DD-RSH-CAM gives the oxygen self-interstitial in Rh2O3(II)-type diindium trioxide a (2+/0) CTL above the VBM of 1.56 eV and a (2+/0) CTL below the CBM of 1.81 eV.
r²SCAN predicts that Hf1 O4 Sr2 (P4₂/ncm, no. 138) has a high-frequency dielectric constant of 3.76, a wavenumber of the lowest optical phonon at the Γ point of 44 cm⁻¹ and a max. Gamma-point phonon frequency (incl. LO/TO splitting) of 822 cm⁻¹.
r2SCAN with HSE06 band edges predicts that the gallium vacancy in Ga1 Mg1 O4 Sc1 (Imma, no. 74) has a (2−/3−) CTL above the VBM of 2.62 eV and a (2−/3−) CTL below the CBM of 2.15 eV.
r²SCAN predicts that Ag6 P5 Sr2 (I4/mmm, no. 139) has a Sr-site V_zz of 0.13 ×10²¹ V/m², an asymmetry parameter η of the Sr EFG tensor of 0.00, a Sr quadrupolar coupling magnitude of 0.984 MHz and a highest Sr NQR frequency of 0.164 MHz.